First-principles data

r2SCAN+rVV10 run on C18H42O2OsP2 (P-1), 189Os Mössbauer spectrum finished: Os isomer shift relative to a ¹⁸⁹Ir source = -2.02 mm/s